monoclinic PuNbO4 [C2/c] | HSE06 | calculated smallest direct gap: 2.67 eV
BaAgP [Cmcm] | HSE06 | calculated smallest direct gap: 0.65 eV | calculated band gap with SOC: 0.64 eV
monoclinic EuScSi2O7 [C2] | HSE06 | calculated smallest direct gap: 3.45 eV
CsNaGa2Cl8 [R-3] | HSE06 | calculated smallest direct gap: 6.13 eV | calculated band gap with SOC: 6.09 eV
Suzuki-type Na6MnCl8 | HSE06 | calculated smallest direct gap: 5.44 eV
trigonal BaLa2GeTe2 [P-3m1] | HSE06 | calculated smallest direct gap: 0.45 eV | density ρ: 5.73 g cm⁻³ | ΔE vs. competing phases: 35 meV atom⁻¹
orthorhombic Mg2CdS3 [Fdd2] | HSE06 | calculated smallest direct gap: 3.57 eV | calculated band gap with SOC: 3.55 eV
orthorhombic KAg2Hg2F7 [Imm2] | HSE06 | calculated smallest direct gap: 2.15 eV | calculated band gap with SOC: 1.97 eV | calculated SOC-corrected minimum direct gap: 2.04 eV